| formula | symmetry | theory | result |
|---|---|---|---|
| LaIrSi | No. 194 | r2SCAN meta-GGA | average QTAIM charge of La 1.59 e; average QTAIM charge of Ir -2.06 e; average QTAIM charge of Si 0.47 e |
| La₅Cu₂Ge | No. 140 | r2SCAN meta-GGA | average QTAIM charge of La 0.93 e; average QTAIM charge of Cu -1.37 e; average QTAIM charge of Ge -1.93 e |
| Na₂CdThS₄ | No. 10 | r2SCAN meta-GGA | average QTAIM charge of Na 0.87 e; average QTAIM charge of Cd 1.00 e; average QTAIM charge of Th 2.37 e; average QTAIM charge of S -1.28 e |
| SrMg₂Pt | No. 63 | r2SCAN meta-GGA | average QTAIM charge of Sr 1.28 e; average QTAIM charge of Mg 1.07 e; average QTAIM charge of Pt -3.43 e |
| Ce₆TiSi₂S₁₄ | No. 143 | r2SCAN meta-GGA | average QTAIM charge of Ce 1.89 e; average QTAIM charge of Ti 1.55 e; average QTAIM charge of Si 2.72 e; average QTAIM charge of S -1.31 e |
| β-FeB | No. 62 | r2SCAN meta-GGA | average QTAIM charge of Fe 0.55 e; average QTAIM charge of B -0.55 e |
| La₂CuAu | No. 11 | r2SCAN meta-GGA | average QTAIM charge of La 1.34 e; average QTAIM charge of Cu -1.03 e; average QTAIM charge of Au -1.66 e |
| Y₃FeZn | No. 12 | r2SCAN meta-GGA | average QTAIM charge of Y 1.16 e; average QTAIM charge of Fe -1.69 e; average QTAIM charge of Zn -1.80 e |
| WPd₃Pt₁₂ | No. 123 | r2SCAN meta-GGA | average QTAIM charge of W 1.48 e; average QTAIM charge of Pd 0.16 e; average QTAIM charge of Pt -0.16 e |
| CaNi₆Cu₆ | No. 71 | r2SCAN meta-GGA | average QTAIM charge of Ca 1.38 e; average QTAIM charge of Ni -0.22 e; average QTAIM charge of Cu -0.01 e |
| VRh3Al2 | P4/mmm | r2SCAN meta-GGA | average QTAIM charge of V 1.14 e; average QTAIM charge of Rh -1.78 e; average QTAIM charge of Al 2.09 e |
| BaCaAg₂Sb₂ | No. 164 | r2SCAN+rVV10 | average QTAIM charge of Ba 1.32 e; average QTAIM charge of Ca 1.43 e; average QTAIM charge of Ag -0.37 e; average QTAIM charge of Sb -1.01 e |